Computed values

Formula; Symmetry; Method; Remark; Result
CsFeMo2O8; P-3m1, No. 164; DFT (r2SCAN); -; magnetic moment per formula unit 0.00 μB
Ca2MnS3; Pnma, No. 62; DFT (r2SCAN); -; total magnetic moment per formula unit 0.00 μB
pyrochlore scandium pyrosilicate; -; DFT (r2SCAN); -; total spin moment 0.00 μB/formula unit
LuSnSbO6; P21/c; hybrid DFT (HSE06); -; total magnetization per formula unit 0.00 μB
RbLiF2; C2/c; DFT (r2SCAN); -; total magnetic moment 0.00 μB per formula unit
FeLa2Sn; R3m, No. 160; hybrid DFT (HSE06); "not the ground state; doubtful: it relaxed to a cell whose proportions differ from the given one's by over 8%"; net magnetic moment 2.04 μB per formula unit
CsGdS2; R-3m, No. 166; PBEsol+SOC; other calculations of this phase find no net moment; net moment 6.95 μB/formula unit
AgAuCl6Cs2; C2/c, No. 15; r2SCAN+rVV10; -; net magnetic moment 0.00 μB/formula unit
Ba2HfMnO6; P4/mmm, No. 123; DFT (r2SCAN); -; net moment per formula unit 0.00 μB
HgIn2Se4; I-4; r2SCAN+rVV10; -; net moment 0.00 μB/formula unit
Co3GaMn2S8; R-3m, No. 166; HISS; not the ground state; magnetic moment 10.00 μB per formula unit
Co3Fe; Pm-3m; DFT (r2SCAN); -; magnetic moment 8.14 μB per formula unit
C3GeTa4; P63/mmc, No. 194; r2SCAN+rVV10; -; magnetic moment 0.00 μB per formula unit
AlC3Ta4 MAX phase; -; OFR2; -; magnetic moment 0.00 μB per formula unit
B6C4CrY2; Pbam, No. 55; DFT-PBE; -; net magnetic moment 0.00 μB per formula unit
La2NbAg; P-1; DFT (r2SCAN); the magnetic order is undecided; total spin moment 1.18 μB/formula unit